Q: What does r2SCAN+rVV10 give for Ca2CdBiP (space group Cmc21)?
A: The volume of the unit cell (20 atoms) is 542.2 Å³ and the volume per atom is 27.11 Å³.

Task: estimate the PET-OMat-S (machine-learned potential) result for WGeSi (space group C2/c).
Answer: volume of the unit cell 174.6 Å³ and number of formula units Z 4

Task: estimate the PBE0 result for Ruddlesden–Popper Ti$_2$Sr$_3$O$_7$.
Answer: volume of the conventional unit cell (24 atoms) 307.2 Å³ and volume per atom 12.80 Å³

Q: What does rVV10 give for VS$_2$ (space group P6$_3$mc)?
A: The unit-cell volume (6 atoms) is 107.1 Å³ and the volume per atom is 17.86 Å³.

Task: estimate the r²SCAN result for V$_2$TaHfC$_4$ (space group Cmmm).
Answer: volume of the conventional unit cell (Z = 2) 167.7 Å³ and volume per atom 10.48 Å³

Q: What does r2SCAN+D4 give for Te-I?
A: The unit cell volume (3 atoms) is 103.9 Å³.

Task: estimate the r2SCAN+rVV10 result for NpTl$_2$GeS$_4$ (space group P2/m).
Answer: unit-cell volume 201.4 Å³ and number of atoms in the cell 8

Task: estimate the GGA-PBEsol result for ZnMgO$_2$ (space group P3m1).
Answer: unit-cell volume 47.42 Å³ and number of formula units Z 1

Task: estimate the PET-OMat-S+D3(BJ) (machine-learned potential) result for InSc$_2$N$_3$ (space group P$\bar{3}$m1).
Answer: conventional cell volume 70.28 Å³, number of formula units Z 1 and volume per atom 11.71 Å³

Q: What does vdW-DF-cx give for zinc-blende InP (space group F$\bar{4}$3m)?
A: The cell volume V (8 atoms) is 208.9 Å³ and the volume per atom is 26.11 Å³.

Q: What does r²SCAN give for Ga$_2$AsSb (space group Pmn2$_1$)?
A: The conventional cell volume is 205.3 Å³, the number of atoms in the cell is 8 and the volume per atom is 25.66 Å³.

Task: estimate the WC result for hexagonal Na$_3$Sb.
Answer: conventional cell volume 233.6 Å³ and number of atoms in the cell 8

Task: estimate the PET-OMat-S (machine-learned potential) result for GaB$_4$As$_3$Sb$_2$ (space group R3m).
Answer: unit cell volume (hexagonal axes) 538.5 Å³ and number of atoms in the cell 30

Q: What does GGA-PBEsol give for Sn2HfGeN4 (space group Cm)?
A: The cell volume V is 242.8 Å³, the number of atoms in the cell is 16 and the volume per atom is 15.18 Å³.

Task: estimate the MACE-MPA-0+D3(BJ) (machine-learned potential) result for SnZrHfS$_2$Se$_4$ (space group Cm).
Answer: unit cell volume 853.5 Å³, number of atoms in the cell 36 and volume per atom 23.71 Å³

Q: What does r²SCAN give for Ni3Co (space group P63/mmc)?
A: The volume of the conventional unit cell is 84.73 Å³ and the number of atoms in the cell is 8.

Task: estimate the r²SCAN result for PtPd$_2$Mg$_2$Na (space group Cmmm).
Answer: cell volume V (Z = 2) 226.4 Å³ and volume per atom 18.87 Å³

Q: What does r²SCAN give for Li$_2$NaB$_3$C$_3$ (space group Pnma)?
A: The unit-cell volume (36 atoms) is 297.4 Å³ and the volume per atom is 8.260 Å³.

Task: estimate the GGA-PBE result for NbMo (space group Cmmm).
Answer: cell volume 67.22 Å³ and number of atoms in the cell 4

Q: What does r²SCAN give for Al$_2$Ga$_4$AsSb$_5$ (space group C2)?
A: The unit-cell volume is 670.6 Å³ and the number of atoms in the cell is 24.

Q: What does r²SCAN give for Au$_3$Ag$_5$S$_4$ (space group P1)?
A: The unit-cell volume is 271.8 Å³, the number of formula units Z is 1 and the volume per atom is 22.65 Å³.

Task: estimate the PET-MAD-S 1.6+D3(BJ) (machine-learned potential) result for H$_8$N$_2$IBr (space group P4mm).
Answer: cell volume V (12 atoms) 144.1 Å³

Q: What does r2SCANh give for Fe4Sb2O9 (space group Pbam)?
A: The unit cell volume (30 atoms) is 397.8 Å³ and the volume per atom is 13.26 Å³.

Q: What does PET-OMat-S (machine-learned potential) give for Sn3SeTe2 (space group P-3m1)?
A: The volume of the unit cell is 186.4 Å³, the number of atoms in the cell is 6 and the volume per atom is 31.06 Å³.

Q: What does PET-MAD-S 1.6 (machine-learned potential) give for SnZnAu₂Sr (space group I-4m2)?
A: The cell volume V (10 atoms) is 232.8 Å³.

Q: What does HSE12s give for Sn$_2$Li$_2$YCa (space group P$\bar{3}$m1)?
A: The volume of the conventional unit cell is 146.9 Å³ and the number of formula units Z is 1.

Task: estimate the HSE06 result for In$_2$S (space group Cmcm).
Answer: cell volume (Z = 4) 299.4 Å³

Task: estimate the r²SCAN result for Sn$_2$OFI (space group Cmme).
Answer: cell volume V (Z = 4) 447.6 Å³

Task: estimate the HSE06+D3 result for CrGa$_3$Te$_6$ (space group P$\bar{3}$1m).
Answer: unit cell volume (Z = 2) 568.0 Å³

Task: estimate the GGA-PBEsol result for B2 MgAu (space group Pm$\bar{3}$m).
Answer: unit cell volume (Z = 1) 34.52 Å³ and volume per atom 17.26 Å³

Task: estimate the r²SCAN result for PtLa$_4$BaSi$_4$ (space group Cmcm).
Answer: cell volume V (Z = 4) 1076 Å³

Task: estimate the r2SCAN+U+rVV10 result for Fe$_2$Mn$_3$O$_6$ (space group C2/m).
Answer: unit cell volume (Z = 2) 239.1 Å³